DFT results

compound & space group & method & theoretical bandgap [eV] & expt. \\
\hline
ditellurium iodide (Te$_{2}$I) & #123 & r2SCAN+rVV10 & 0.00 & Te2I (phase not stated): band gap 0.69 eV (single crystal, thermal gap from conductivity, electrical conductivity vs temperature) \\
FeGe$_{2}$TaO$_{8}$ & #6 & r2SCAN+U & 2.32 & - \\